DFT results

r2SCAN meta-GGA run on AgAu2Sn4 (space group C2/m) finished: unscreened free-carrier plasma energy ħω_p = 6.20 eV, lowest unscreened intraband plasma energy over electric-field directions = 4.86 eV, ħω of the lowest plasmon = 12.12 eV, −ε′/ε″ (633 nm) = 0.83, solar absorptivity of the opaque material = 23 %, daylight transmittance of a 10 nm film = 17 %
r2SCAN meta-GGA run on Mg4In3Sn (space group Pmma) finished: unscreened free-carrier plasma energy ħω_p = 7.19 eV, lowest unscreened intraband plasma energy over electric-field directions = 6.53 eV, ħω of the lowest plasmon = 11.82 eV, −ε′/ε″ (633 nm) = 1.2, solar absorptivity of the opaque material = 15 %, daylight transmittance of a 10 nm film = 14 %